Computed values

Calculations on Zr2N2S (P63/mmc) with r²SCAN with spin–orbit coupling (remark: The undoped crystal's own electrons and holes change the coefficient by 10 μV/K or more up to 10¹⁸ per cm³ at 900 K, and the second set's often at heavier doping and lower temperature too. Those values hang on the gap, and on giving electrons and holes the same relaxation time. r2SCAN usually makes a gap too narrow. HSE06 gives these bands a gap of 1.43 eV) yield a S<sub>a</sub> (undoped, 600 K) of -265 μV K⁻¹, a S<sub>a</sub> (undoped, 900 K) of -217 μV K⁻¹ and a S<sub>c</sub> (undoped, 600 K) of 299 μV K⁻¹.